Task: estimate the r2SCAN+DMFT at 600 K with no U on the anions, paramagnetic, from the conductivity under 0.5 eV result for N3Ti2Zr2 (space group C2/m).
Answer: plasma energy ħω_p from σ_1(ω) below 0.5 eV in dynamical mean-field theory 4.47 eV

Task: estimate the r2SCAN+DMFT at 600 K with a fixed double counting, paramagnetic, from the conductivity under 0.5 eV result for B4DyFe (space group P2/m).
Answer: plasma energy ħω_p from σ_1(ω) below 0.5 eV in dynamical mean-field theory 3.29 eV